crystal & space group & system & theory & result \\
\hline
La6CoAg2 & P21/c & - & DFT-r2SCAN & partial DOS of La 5d states at E_F per eV and La atom 1.03; partial DOS of La 4f states at E_F per eV and La atom 0.097; partial DOS of Co 3d states at E_F per eV and Co atom 0.31; partial DOS of Ag 4d states at E_F per eV and Ag atom 0.045 \\
Sc8Ru2Pd & Imm2 & - & DFT-r2SCAN & theoretical bandgap energy 0.00 eV \\
C11H10N4 & P-1 & - & r2SCAN+rVV10 & energy above the convex hull 221 meV atom⁻¹; cohesive energy (E_coh) 5.07 eV/atom; calculated density 1.47 g/cc \\
Y2CoNi3Si4 & P-4m2 & - & MS-PBEl & net spin moment 0.07 μB/atom \\
Mg2Lu2Zr & I4/mmm & - & DFT-PBEsol & min. optical phonon freq. at Γ (imag. as negative) 70.15 cm⁻¹ \\
AlZr4S8 & F-43m & - & DFT-r2SCAN & D(E_F) 0.33 per eV per atom \\
RhPdGe & Pnma & - & DFT-r2SCAN & nearest-neighbour Rh–Ge distance 2.41 Å; nearest-neighbour Pd–Ge distance 2.56 Å \\
CaRuZn2 & P4/mmm & - & DFT-r2SCAN & formation energy -0.09 eV/atom \\
TiVCo2P2 & P-4m2 & - & r2SCAN+rVV10 & volume per atom 12.9 A^3/atom \\
BeSiP2 & I-42d & at 600 K & DFT-r2SCAN & median heat-carrier MFP 240 nm; median velocity of the phonons responsible for heat conduction 4.7 km s⁻¹; median relaxation time τ of the heat carriers 43 ps \\
C12H17PS3 & P2_1 & - & r2SCAN+rVV10 & principal EFG component V_zz at the P site -0.96 ×10²¹ V/m²; EFG asymmetry parameter η at the P site 0.43 \\
orthorhombic GdTiO3 & - & (121) surface & DFT-r2SCAN & specific surface energy 1.36 J m-2 \\
Cd3(BO3)(PO4) & Pna2_1 & - & DFT-r2SCAN & volume per atom 12.5 A^3/atom \\
Hf4Ag3Au & P4mm & - & DFT-r2SCAN & D(E_F) 0.50 per eV per atom \\
NaBC & P6_3/mmc & - & DFT-r2SCAN & formation energy -0.12 eV/atom \\
ordered Al2S2Te0.5Se0.5 & Imm2 & - & DFT-r2SCAN & min. optical phonon freq. at Γ (imag. as negative) 59.81 cm⁻¹; average electronic part of the relative permittivity 4.671; polarization-averaged long-wavelength refractive index 2.161 \\
InSe/PbI2 vdW heterojunction & - & - & r2SCAN+rVV10 & binding energy per unit area 9.50 meV/Å^2; interlayer distance 3.64 Å \\
Nb6Mo5Pt & Immm & - & DFT-r2SCAN & partial DOS of Nb 4d states at E_F per eV and Nb atom 0.32; partial DOS of Mo 4d states at E_F per eV and Mo atom 0.50; partial DOS of Pt 5d states at E_F per eV and Pt atom 0.27 \\
BaIr2P2 & P3221 & - & DFT-r2SCAN & m*_DOS (electrons) 2.4 m₀; N_c at room temperature 9.1e+19 cm⁻³; energy separation to the next conduction band 0.29 eV; hole mass 0.43 m₀; density-of-states mass m_d* for holes 1.5 m₀; effective density of states at the valence band edge at room temperature 4.7e+19 cm⁻³ \\
Ti2WO6 & P-31m & - & DFT-r2SCAN & DOS(E_F) (with SOC) 0.29 per eV per atom; E_coh with spin-orbit coupling 6.58 eV/atom \\
TiTa4Nb5 & P4/mmm & - & DFT-r2SCAN & formation energy 0.02 eV/atom \\
Cs2Ca6Au2SnSb3 & P4mm & - & r2SCAN+rVV10 & rigidity modulus 13 GPa; E 35 GPa \\
Bi2SeS2 & R-3m & - & r2SCAN+rVV10 & theoretical ΔE (lowest direct gap − fundamental gap, free-standing 1L) 0.43 eV; IP of the freestanding monolayer 6.63 eV; vacuum level difference across the freestanding monolayer 0.00 eV; theoretical band gap shift of the free-standing single layer relative to the bulk 0.37 eV; areal magnetization of an isolated monolayer 0 μB per nm² \\
Cu3Al & R-3m & - & DFT-PBEsol & volume per atom 12.3 A^3/atom \\